DFT results

We ran PET-OMat-S (machine-learned potential) on ordered Mg0.6Zn0.2Cd0.2 (No. 44) (at a pressure of 1.5 GPa) and found that its minimum optical phonon frequency ω_min at the Γ point (imaginary modes negative) is 23.27 1/cm.
When the La-Pt-Au compound La2PtAu (No. 123) is calculated with PET-OMat-S (machine-learned potential), the minimum optical phonon frequency ω_min at the Γ point (imaginary modes negative) is 45.96 1/cm.
We ran r2SCAN meta-GGA on LuSeF (No. 194) and found that its minimum optical phonon frequency ω_min at the Γ point (imaginary modes negative) is 79.91 1/cm, its lattice thermal conductivity at room temperature, averaged over x, y and z is 3.375 W/(m·K), its κph(300 K) perpendicular to the c axis is 3.462 W/(m·K), its c-axis κ_lat at room temperature is 3.202 W/(m·K) and its κl,avg (300 K, no isotope scattering) is 3.433 W/(m·K).
When the Ca-La-Mg compound CaLaMg4 (No. 71) is calculated with DFT (PBEsol), the minimum optical phonon frequency ω_min at the Γ point (imaginary modes negative) is 55.15 1/cm.
We ran r2SCAN meta-GGA on the Ti-Nb-Mo-Cu compound TiNbMoCu (No. 216) ((001) in-plane biaxial strain of -0.5%) and found that its minimum optical phonon frequency ω_min at the Γ point (imaginary modes negative) is 171.8 1/cm.
We ran MACE-MPA-0 (machine-learned potential) on titanium cobalt nickel silicide (Ti3CoNi2Si3) (No. 156) and found that its minimum optical phonon frequency ω_min at the Γ point (imaginary modes negative) is 71.86 1/cm.
When the Zr-Ag-Al compound Zr2AgAl (No. 123) (uniaxial [110] strain of +1.5%) is calculated with r2SCAN meta-GGA, the minimum optical phonon frequency ω_min at the Γ point (imaginary modes negative) is 108.4 1/cm.
When the Mg-Ir compound MgIr3 (No. 44) is calculated with HSE06 hybrid DFT, the minimum optical phonon frequency ω_min at the Γ point (imaginary modes negative) is 124.3 1/cm.
We ran r2SCAN meta-GGA on AlBN2 (No. 115) and found that its minimum optical phonon frequency ω_min at the Γ point (imaginary modes negative) is 246.9 1/cm, its lattice thermal conductivity at room temperature, averaged over x, y and z is 123.4 W/(m·K), its κph(300 K) perpendicular to the c axis is 142.9 W/(m·K), its c-axis κ_lat at room temperature is 84.54 W/(m·K) and its κl,avg (300 K, no isotope scattering) is 127.1 W/(m·K).
When Ag2BiGaTe4 (I-4) is calculated with MACE-MPA-0 (machine-learned potential), the minimum optical phonon frequency ω_min at the Γ point (imaginary modes negative) is 16.98 1/cm.
When yttrium indium nitride (Y3In2N5) (No. 71) is calculated with DFT (PBEsol), the minimum optical phonon frequency ω_min at the Γ point (imaginary modes negative) is 85.64 1/cm.
When L12 Pt3Ag (uniaxial [110] strain of -1%) is calculated with DFT (PBEsol), the minimum optical phonon frequency ω_min at the Γ point (imaginary modes negative) is 123.4 1/cm.
When Sn3Si5GeC3 (No. 8) ((001) in-plane biaxial strain of -1.5%) is calculated with PET-OMAD-S (machine-learned potential), the minimum optical phonon frequency ω_min at the Γ point (imaginary modes negative) is 90.33 1/cm.
When Na2GeSeTe (No. 11) is calculated with SevenNet-0 (machine-learned potential), the minimum optical phonon frequency ω_min at the Γ point (imaginary modes negative) is -26.82 1/cm.
We ran DFT (PBEsol) on titanium copper nickel boride (Ti2Cu4Ni2B) (No. 139) and found that its minimum optical phonon frequency ω_min at the Γ point (imaginary modes negative) is -51.79 1/cm.
We ran PET-MAD-S 1.6 (machine-learned potential) on ruthenium lithium silicide (Ru3LiSi2) (No. 123) and found that its minimum optical phonon frequency ω_min at the Γ point (imaginary modes negative) is 66.33 1/cm.
We ran r²SCAN+D3(BJ) on Ti3SeO5 (No. 157) (remark: doubtful: two programs disagree under rVV10) and found that its minimum optical phonon frequency ω_min at the Γ point (imaginary modes negative) is 58.18 1/cm.
We ran DFT (PBEsol) on omega-Nb (No. 191) and found that its minimum optical phonon frequency ω_min at the Γ point (imaginary modes negative) is -172.8 1/cm.
We ran HISS on iridium germanide (IrGe) (No. 198) and found that its minimum optical phonon frequency ω_min at the Γ point (imaginary modes negative) is 102.3 1/cm.
When zinc sulfide (ZnS) (No. 156) ((10-10) in-plane biaxial strain of -1%) is calculated with PET-MAD-S 1.6 (machine-learned potential), the minimum optical phonon frequency ω_min at the Γ point (imaginary modes negative) is 26.97 1/cm.
We ran DFT (PBEsol) on Ag2HgSiSe4 (No. 121) (shear strain of +4.5% between the [110] and [001] directions) and found that its minimum optical phonon frequency ω_min at the Γ point (imaginary modes negative) is 16.78 1/cm.
We ran DFT (PBEsol) on the Mg-Ti-Ru-Ir compound MgTiRuIr (No. 216) ((111) in-plane biaxial strain of +2%) and found that its minimum optical phonon frequency ω_min at the Γ point (imaginary modes negative) is 149.9 1/cm.
When VSn2Se4Te2 (No. 12) is calculated with r²SCAN+rVV10 (remark: not the ground state), the minimum optical phonon frequency ω_min at the Γ point (imaginary modes negative) is 39.58 1/cm.
When Zn2Cd3SSe4 (Imm2) (+1.5% biaxial strain in the (001) plane, other dimensions held) is calculated with r2SCAN meta-GGA, the minimum optical phonon frequency ω_min at the Γ point (imaginary modes negative) is 39.93 1/cm.